Q: What does PBEsol+D3(BJ) give for AgAlSe2 [P42/m] (remark: doubtful: it relaxed to a cell whose proportions differ from the given one's by over 8%)?
A: The volume of the unit cell is 200.8 Å³ and the number of formula units Z is 2.

Task: estimate the PBEsol result for AuTaS3 (gold tantalum sulfide) [Cmcm].
Answer: volume of the unit cell 357.8 Å³, number of formula units Z 4 and volume per atom 17.89 Å³